Simulation summary

Be2Ge (space group Fm-3m) by MACE-MPA-0 (machine-learned potential) -> conventional cell volume 152.4 Å³, number of formula units Z 4
Cu4O4TeS (space group P4/mmm) by r²SCAN+rVV10 -> conventional cell volume 130.8 Å³, number of atoms in the cell 10
Be4IrAl (space group F-43m) by MS2 -> conventional cell volume 226.7 Å³, number of formula units Z 4
GaBNAs (space group P-6m2) by LDA -> conventional cell volume 66.04 Å³, number of formula units Z 1